DFT results

r²SCAN+rVV10 predicts that Ga2PdZnTe5 (P3m1) has a cell volume of 258.1 Å³, a number of formula units Z of 1 and a volume per atom of 28.68 Å³.
r2SCAN meta-GGA predicts that W4Ru3Ni (Fmmm) has a cell volume of 460.3 Å³, a number of atoms in the cell of 32 and a volume per atom of 14.38 Å³.
GGA-PBEsol gives RuTi$_{2}$O$_{6}$ (P312) a conventional cell volume (9 atoms) of 91.80 Å³.
GGA-PBE predicts that Sc$_{2}$Mo$_{2}$MnGe$_{3}$ (Ibam) has a cell volume (Z = 4) of 518.7 Å³.
r2SCAN meta-GGA predicts that Ca4AsNSe (I4mm) has a conventional cell volume (14 atoms) of 325.1 Å³.
MACE-MPA-0 (machine-learned potential) predicts that Cs2Rb2TeSSe4 (Cm) has a volume of the unit cell of 793.5 Å³ and a number of formula units Z of 2.
r2SCAN meta-GGA predicts that AlB2-type TiB$_{2}$ has a volume of the unit cell (3 atoms) of 25.53 Å³ and a volume per atom of 8.511 Å³.
SG4 predicts that In3N2As (I-4m2) has a unit-cell volume (12 atoms) of 228.3 Å³.
r²SCAN+rVV10 predicts that NaPm$_{3}$Se$_{4}$ (Pm$\bar{3}$m) has a conventional cell volume of 204.5 Å³ and a number of atoms in the cell of 8.
PET-OMAD-S (machine-learned potential) predicts that Ga$_{2}$AlN$_{3}$ (P3m1) has a conventional cell volume (12 atoms) of 133.0 Å³.
PBE+D3(BJ) predicts that In4Se3S (Pm) has a cell volume V of 228.3 Å³ and a number of atoms in the cell of 8.
HSE06 hybrid DFT predicts that LaRhPb$_{3}$ (I4mm) has a conventional cell volume of 273.2 Å³ and a number of atoms in the cell of 10.